According to r2SCAN and r2SCAN+rVV10, Ca₃AsBr₃ (Pm3̄m, no. 221) has a static permittivity of 10.
According to r2SCAN and r2SCAN+rVV10, CuGa4AlTe8 (P-42m) has a static permittivity of 13.
At the DFT (PBEsol) level, Na2YLaO4 (P2/m) shows a static permittivity of 18.
According to DFT (PBEsol), Li₂TaBiO₆ (R3, no. 146) (+1.5% (0001) biaxial strain, out-of-plane dimension fixed) has a static permittivity of 35.
At the DFT (PBEsol) level, In2Si2O7 (C2/m) (-2.4% uniaxial strain along [010]) shows a static permittivity of 10.
According to PBEsol+U, rutile manganese(II) fluoride (remark: on the crystal relaxed again in that) has a static permittivity of 7.
At the r2SCAN meta-GGA level, SbO(AsO4) (P212121) shows a static permittivity of 7.
According to r2SCAN meta-GGA, K₃Cu₃As₂ (R3̄m, no. 166) has a static permittivity of 11.
According to r2SCAN meta-GGA, Na₂Ba₂UO₂S₄ (P1̄, no. 2) (biaxially strained by +3% in the (001) plane) has a static permittivity of 12.
At the r2SCAN meta-GGA level, Rb₂CdF₂Cl₂ (I4/mmm, no. 139) shows a static permittivity of 6.
At the r2SCAN meta-GGA level, RbLiZn₂O₃ (P4₂/mnm, no. 136) shows a static permittivity of 10.
At the DFT (PBEsol) level, PdAg2F6 (P-31m) (remark: doubtful) shows a static permittivity of 11.
According to r2SCAN meta-GGA, Ba9La2Ti12O36 (P3m1) has a static permittivity of 83.
At the r2SCAN and r2SCAN+rVV10 level, GeAsSe (C2/m, no. 12) shows a static permittivity of 12.
At the DFT (PBEsol) level, InGa₃Al₂N₆ (Pmm2, no. 25) shows a static permittivity of 10.
At the r2SCAN+D3(BJ)-ATM level, Ca2ThS4 (Cmmm) shows a static permittivity of 11.
According to r2SCAN meta-GGA, Cs2Bi2O5 (P1) (remark: doubtful: this method may have relaxed the cell to another structure than the given one) has a static permittivity of 10.
According to r2SCAN and r2SCAN+rVV10, SnSeS (C2/m, no. 12) has a static permittivity of 14.
At the r2SCAN and PBEsol+U level, Zn₄MnSe₅ (Cm, no. 8) shows a static permittivity of 10.
At the DFT (PBEsol) level, Na₂AsPS₄ (P1, no. 1) shows a static permittivity of 9.
According to r2SCAN+rVV10 and HSE06, GdSI (Pmmn, no. 59) has a static permittivity of 9.